| Formula | Symmetry | Case | Method | Remark | Result |
|---|---|---|---|---|---|
| Co6Fe5Mn | Immm | - | DFT-r2SCAN | - | shear modulus 124 GPa; Young's modulus 308 GPa |
| Cs2PtSTe2 | P2_1/m | - | r²SCAN+rVV10 | - | shear modulus 11 GPa; Young's modulus 29 GPa |
| Mg3Hf5N8 | R-3m | - | DFT-r2SCAN | - | formation energy -1.76 eV/atom |
| Sc3SeTe2 | C2/m | - | DFT-r2SCAN | - | colour CIELAB (L*) 54; colour CIELAB (a*) 17; colour CIELAB (b*) -3; colour CIELAB (C*) 17 |
| α-Cl3Gd2N | - | - | DFT-r2SCAN | - | distance to the next valence band of its spin 0.00 eV |
| HgSeTeZn | R3m | neutral Hg vacancy (V_{Hg}) (next to 3 Se and 1 Te), 32-atom cell, from the pure elements | AM05 | doubtful: it includes the strain energy of another functional's geometry | formation energy 2.14 eV |
| HfN4Ti4 | I4/m | - | DFT-r2SCAN | - | volume 10.9 Å³/atom |
| Ba2PdHfO6 | Fm-3m | - | r²SCAN + spin-orbit coupling | The undoped crystal's own electrons and holes change the coefficient by 10 μV/K or more up to 10¹⁸ per cm³ at 900 K, and the second set's often at heavier doping and lower temperature too. Those values hang on the gap, and on giving electrons and holes the same relaxation time. r2SCAN usually makes a gap too narrow. HSE06 gives these bands a gap of 2.85 eV | undoped conductivity over relaxation time (900 K) 0.0059 ×10¹⁸ per Ω m s |
| SrZr0.5Ti0.5O3–KNbO3 heterointerface (substrate: SrZr0.5Ti0.5O3(001)) | - | - | a dielectric-dependent hybrid + spin-orbit coupling | - | hole barrier from the first layer into the second -0.368 eV; calculated first layer's gap 4.598 eV; calculated second layer's gap 2.871 eV |
| Bi2SeS2 | Immm | - | r²SCAN+rVV10 | - | energy above hull 81 meV/atom; cohesive energy 3.16 eV/atom; density 6.33 g/cm³; formation energy with spin-orbit coupling -0.243 eV/atom |
| Cr3CuO8 | C2/m | - | r²SCAN+U | - | elastic constant (C44) 25.3 GPa; elastic constant (C55) 54.0 GPa; elastic constant (C66) 41.2 GPa; elastic constant (C15) 13.6 GPa; elastic constant (C25) 17.8 GPa; elastic constant (C35) 28.1 GPa |
| Al3Pd4Sc2 | Cmce | - | DFT-r2SCAN | - | interband ε2 (3 eV) 10; interband ε2 (5 eV) 7.7 |
| BiMg2O6P | Pnma | - | DFT-r2SCAN | - | rms displacement at 298 K (P, a) 0.072 Å; rms displacement at 298 K (P, b) 0.065 Å; rms displacement at 298 K (P, c) 0.078 Å; rms displacement at 298 K (O, a) 0.108 Å; rms displacement at 298 K (O, b) 0.093 Å; rms displacement at 298 K (O, c) 0.100 Å |
| AgCl8Cu2Zr | P-1 | - | r²SCAN+rVV10 | - | energy above hull 22 meV/atom; cohesive energy 3.63 eV/atom; density 3.60 g/cm³ |
| MoNbNi6 | Pmm2 | - | DFT-r2SCAN | - | elastic constant (C11) 409 GPa; elastic constant (C12) 140 GPa; elastic constant (C13) 166 GPa; elastic constant (C22) 417 GPa; elastic constant (C23) 174 GPa; elastic constant (C33) 396 GPa |
| indium zinc aluminum oxide glass (Zn/(In+Zn+Al) = 0.37, Al/(In+Zn+Al) = 0.25) | - | - | DFT-r2SCAN | a learned potential made the glass | static dielectric constant 12.187 |
| La2YScO6 | P21/c | - | DFT-r2SCAN | - | calculated smallest direct gap 4.811 eV |
| Bi2MnSe4 | C2/m | - | DFT-HSE06 | - | electron mass in the lightest direction 0.16 m_e; electron mass in the heaviest direction 0.74 m_e; electron density of states mass 0.51 m_e; effective density of conduction states at 300 K 9.2e+18 per cm³; hole mass 0.67 m_e; hole mass in the lightest direction 0.51 m_e |
| Cd2O6SbY | R3 | +2.25% shear strain between [0001] and [11-20] | DFT-HSE06 | - | lowest optical phonon at the zone centre (negative if imaginary) 88.22 cm⁻¹ |
| FSn3Sr5 | I4/mcm | - | DFT-r2SCAN | - | shear modulus 23.8 GPa; Young's modulus 57.9 GPa; Poisson ratio 0.22; density 4.56 g/cm³; hydrostatic bulk modulus 34.2 GPa; universal anisotropy index 0.23 |
| As3La4N2Sr2 | I4/mmm | - | r²SCAN+rVV10 | - | unscreened plasma energy of free electrons 1.98 eV; least unscreened plasma energy over polarisations 0.37 eV; lowest plasmon 0.80 eV; width of clear window above plasmon 0.64 eV; sunlight absorbed by an opaque piece 69 %; daylight through a 10 nm film 55 % |
| As4Ba2Cu3Mg | P-4m2 | neutral Cu vacancy (V_{Cu}) (5-fold site), 30-atom cell, from the pure elements | DFT-PBEsol | - | formation energy 0.68 eV |
| HgNiPaSe3 | P-1 | - | r²SCAN+rVV10 | - | hole mass (at 6° from [110]) 1.3 m_e; hole mass (at 19° from the normal to the bc plane) 3.1 m_e; hole mass (at 6° from the normal to the ab plane) 14 m_e |
| Cl5RbSn2 | I4/mcm | CB electrons | HSE06 + spin-orbit coupling | - | Seebeck coefficient at 600 K (doping 1e+18 per cm³) -619 μV/K; Seebeck coefficient at 600 K (doping 1e+19 per cm³) -422 μV/K; Seebeck coefficient at 600 K (doping 1e+20 per cm³) -236 μV/K; Seebeck coefficient at 600 K (doping 1e+21 per cm³) -119 μV/K |
| LuO6SbSn | P312 | - | vdW-DF2 | - | calculated smallest direct gap 2.137 eV |
| Cl3NSmY | C2/m | - | DFT-r2SCAN | 4f levels left out | energy above hull 6 meV/atom; density 4.19 g/cm³ |
| tantalum disulphide | R-3m | +4.5% shear strain between [11-20] and [1-100] | rVV10 | - | lowest optical phonon at the zone centre (negative if imaginary) 201.9 cm⁻¹ |
| Ge–Te glass (33 at.% Ge and 67 at.% Te) | - | - | r²SCAN+D3 | a learned potential made the glass | formation energy 0.052 eV/atom |
| AlGa2Y2 | P4/mbm | - | DFT-r2SCAN | - | electrons per atom (filled shells, Y 4d) 2.0; band centre from the Fermi level (filled shells, Y 4d) -1.89 eV; electrons per atom (filled shells, Ga 4s) 1.1; band centre from the Fermi level (filled shells, Ga 4s) -6.51 eV; electrons per atom (filled shells, Ga 4p) 2.3; band centre from the Fermi level (filled shells, Ga 4p) -2.30 eV |
| dicobalt nitride | Cmmm | - | DFT-r2SCAN | - | electrons per atom (filled shells, Co 3d) 7.7; band centre from the Fermi level (filled shells, Co 3d) -2.40 eV; electrons per atom (filled shells, N 2p) 4.2; band centre from the Fermi level (filled shells, N 2p) -7.21 eV |
| MgS4Ta2 | Imm2 | - | r²SCAN shifted to the HSE06 gap | - | calculated onset above band gap 1.29 eV; onset of direct absorption at 10 per μm 1.95 eV; direct absorption at 589 nm 32 per μm; efficiency of an ideal solar cell 0.5 μm thick by direct absorption 4.6 % |
| AuSi3Y2 | Fmmm | - | DFT-r2SCAN | - | elastic constant (C11) 237 GPa; elastic constant (C12) 52.8 GPa; elastic constant (C13) 95.3 GPa; elastic constant (C22) 144 GPa; elastic constant (C23) 55.2 GPa; elastic constant (C33) 238 GPa |